{"compound": "tetragonal yttrium oxyfluoride", "space_group": "P4/nmm", "system": "O_F", "method": "DD-RSH-CAM", "remark": "further charges may be stable", "(1−/0) acceptor level above the valence band [eV]": 2.35, "(1−/0) acceptor level below the conduction band [eV]": 6.06}
{"compound": "alpha-alumina", "system": "(Ca_Al–Ti_Al) defect complex", "method": "HSE06", "(1+/2+) double donor level above the valence band [eV]": 0.32, "(1+/2+) double donor level below the conduction band [eV]": 7.79, "(0/1+) donor level above the valence band [eV]": 0.67, "(0/1+) donor level below the conduction band [eV]": 7.44, "(1−/0) acceptor level above the valence band [eV]": 4.61, "(1−/0) acceptor level below the conduction band [eV]": 3.49}